Computed values

HfTiO4 (space group P-421m), +1.6% biaxial strain in the (001) plane by PBEsol -> ε$_{⊥}$ (normal to the (001) plane) -0.922 %
tetragonal Al$_{3}$Sc$_{2}$In$_{2}$N$_{7}$ (space group I4/mmm), -0.75% biaxial strain in the (001) plane by r²SCAN -> ε$_{⊥}$ (normal to the (001) plane) 0.606 %